formula  space group  theory  remark  result
orthorhombic Co3 Fe4 Mn1  No. 25  PBEsol  doubtful  volume of the unit cell 80.97 Å³; number of atoms in the cell 8
hexagonal Cu1 Sn1 Sr1  No. 187  r²SCAN  -  conventional cell volume (Z = 1) 78.96 Å³
tetragonal Ce1 Fe3 Rh12  No. 123  r²SCAN  -  unit cell volume (Z = 1) 227.8 Å³
rock-salt CdS  -  PBEsol  -  unit cell volume 157.9 Å³; number of formula units Z 4
cubic H6 In1 Na1 Rb2  No. 225  PBEsol  -  volume of the conventional unit cell (Z = 4) 614.8 Å³
tetragonal F1 Hg1  No. 139  r2SCAN+D3(BJ)  -  unit cell volume (8 atoms) 144.3 Å³
orthorhombic Au6 Cu18 Te1 Tl1  No. 38  r²SCAN  -  conventional cell volume 757.1 Å³; number of atoms in the cell 52
orthorhombic Si1 Y2  No. 63  r²SCAN  -  unit-cell volume (12 atoms) 313.6 Å³; volume per atom 26.13 Å³
MgZr2Ni9  P4/mmm  r²SCAN  -  unit cell volume 149.3 Å³; number of atoms in the cell 12
tetragonal B3 Fe5  No. 140  r²SCAN  -  unit cell volume (32 atoms) 287.0 Å³
monoclinic In2 La3 S3 Se3 Y1  No. 8  r2SCAN+SOC  -  conventional cell volume (Z = 2) 661.6 Å³
tetragonal Al1 Rh4 Sc3  No. 123  r²SCAN  -  volume of the unit cell (Z = 1) 125.2 Å³
orthorhombic Cd1 Ga1 In1 S4  No. 16  r²SCAN  -  cell volume 170.6 Å³; number of formula units Z 1
SnSb2Te4  C2/m  PET-OMat-S (machine-learned potential)  doubtful: the cells may differ in a second way, such as a distortion that only some of them made, so their differences needn't come from the stated change  cell volume V 455.2 Å³; number of formula units Z 2
InAuO  P4/mmm  PBE  -  unit cell volume (3 atoms) 54.81 Å³
orthorhombic As1 Au1  No. 63  r²SCAN  -  unit cell volume 172.8 Å³; number of formula units Z 4
trigonal Co1 F6 Fe1 Li1  No. 150  r2SCAN+U  -  cell volume (27 atoms) 300.2 Å³
cubic Co3 Fe1  No. 221  BLYP  -  unit-cell volume (Z = 1) 46.38 Å³
MnZrO3  R3c  r²SCAN  -  unit cell volume (hexagonal axes, Z = 6) 363.3 Å³
triclinic Ag1 Cl3 Sn1  No. 1  SevenNet-l3i5+D3(BJ) (machine-learned potential)  -  unit cell volume (Z = 1) 152.3 Å³
tetragonal Mg2 Se1 Te3 Zn2  No. 115  HSE06  -  cell volume V 237.4 Å³; number of formula units Z 1
monoclinic Ba6 S2 Se1 Te3  No. 5  PET-MAD-S 1.6 (machine-learned potential)  -  unit cell volume 928.0 Å³; number of formula units Z 2
rhombohedral Al3 Cl3 I12 La2  No. 155  r²SCAN  -  volume of the unit cell (hexagonal axes, 60 atoms) 4003 Å³
cubic SrZrO3  No. 221  PBE  -  conventional cell volume 73.45 Å³; number of formula units Z 1
rhombohedral C4 Nb1 Zr3  No. 166  PBEsol  -  unit cell volume (hexagonal axes) 294.0 Å³; number of formula units Z 3; volume per atom 12.25 Å³
LiInSiO4  Pnma  r2SCAN+rVV10  -  volume of the conventional unit cell (28 atoms) 305.5 Å³
B6Ge  R-3m  SCAN+rVV10  -  cell volume (hexagonal axes, 42 atoms) 395.7 Å³; volume per atom 9.422 Å³
monoclinic Ag1 K1 O2  No. 12  PBEsol  -  unit cell volume 129.4 Å³; number of formula units Z 2
orthorhombic Ag1 Ni2 Sn1  No. 25  MACE-MPA-0 (machine-learned potential)  -  cell volume V 119.8 Å³; number of formula units Z 2
orthorhombic F4 H2 Hf1 K2  No. 38  optB86b-vdW  -  unit cell volume (18 atoms) 233.1 Å³
tetragonal SrMoO4  -  PBE  -  cell volume V 364.2 Å³; number of atoms in the cell 24
orthorhombic Ga2 Sr1 Zn1  No. 63  r²SCAN  -  cell volume V (16 atoms) 340.3 Å³